DFT results

## In1 Nb1 Ti1 Zn1 (P4mm)
PET-OMat-S (machine-learned potential) results
cell volume (Z = 1): 70.92 Å³
volume per atom: 17.73 Å³

## Ir1 Pd7 (Fm-3m)
DFT (LDA) results
cell volume: 452.1 Å³
number of atoms in the cell: 32

## tetragonal lanthanum vanadate
hybrid DFT (HSE06) results
cell volume (24 atoms): 362.6 Å³
volume per atom: 15.11 Å³

## Cd1 Pd1 Rh1 Zn1 (F-43m)
WC results
cell volume (Z = 4): 239.8 Å³

## lithium ditungstate (I4/mmm)
r2SCAN+D4 results
cell volume: 251.7 Å³
number of formula units Z: 2

## D022 VPd3 (I4/mmm)
DFT (r2SCAN) results
remark: not the ground state
cell volume (Z = 2): 116.1 Å³

## In1 Sc2 (P63/mmc)
DFT (r2SCAN) results
cell volume (Z = 2): 138.1 Å³
volume per atom: 23.02 Å³

## Ag8 Bi2 Sb1 (C2/m)
MACE-MPA-0 (machine-learned potential) results
cell volume (Z = 2): 493.1 Å³

## L12 Ni3Ge
CHGNet 0.3.0 (machine-learned potential) results
cell volume: 45.44 Å³
number of atoms in the cell: 4
volume per atom: 11.36 Å³

## Ba1 Cu4 P2 (R-3m)
hybrid DFT (HSE06) results
cell volume (hexagonal axes): 355.5 Å³
number of atoms in the cell: 21
volume per atom: 16.93 Å³

## Ge2 Nb1 Ni1 Si2 (C2)
PET-OMat-S (machine-learned potential) results
cell volume: 180.2 Å³
number of formula units Z: 2
volume per atom: 15.02 Å³

## B2 Gd1 Li3 O6 (P21/c)
DFT (r2SCAN) results
cell volume: 501.1 Å³
number of formula units Z: 4

## Br1 Cs3 I2 (P-3m1)
BLYP results
cell volume (Z = 1): 356.4 Å³

## Al1 B1 N2 (Cm)
DFT (LDA) results
cell volume: 235.7 Å³
number of atoms in the cell: 24

## Ag1 Cu9 (C2/m)
DFT (r2SCAN) results
cell volume: 241.4 Å³
number of atoms in the cell: 20
volume per atom: 12.07 Å³

## Ga1 Pb1 (I-4m2)
DFT-PBE results
cell volume: 106.8 Å³
number of formula units Z: 2

## Au8 Pd4 Sr1 (I4/mmm)
DFT (r2SCAN) results
cell volume (Z = 2): 477.9 Å³

## chlorotrifluoromethane (Cmc21)
DFT (LDA) results
cell volume (Z = 4): 274.0 Å³

## Cu2 Ga2 Pt1 (R3m)
DFT-PBE results
cell volume (hexagonal axes): 218.6 Å³
number of atoms in the cell: 15

## Co2 Ni1 Pt1 (Pmm2)
DFT (r2SCAN) results
cell volume (4 atoms): 48.20 Å³

## ZrNbAs (I4/mmm)
DFT (r2SCAN) results
cell volume: 221.4 Å³
number of atoms in the cell: 12

## GdRu2B2 (Fddd)
DFT (r2SCAN) results
cell volume: 576.4 Å³
number of formula units Z: 8

## LaAlN2 (P212121)
DFT (r2SCAN) results
cell volume (16 atoms): 223.0 Å³
volume per atom: 13.94 Å³

## Zn2GeS4 (I-42m)
DFT (r2SCAN) results
cell volume (14 atoms): 297.1 Å³